Simulation summary

Q: What does r²SCAN, harmonic give for Co5Be3GeSi (R3m)?
A: The upper bound over lower bound of the lowest forbidden phonon frequency range (DFT-r2SCAN, 1 if there is none) is 1.18, the zero-point energy (ZPE) calculated with r2SCAN is 59.4 meV/atom, the vibrational contribution to the entropy at 298 K using the r²SCAN functional is 186 J/(mol K) and the r2SCAN harmonic volumetric specific heat at 298 K is 3.55 MJ/(m³·K).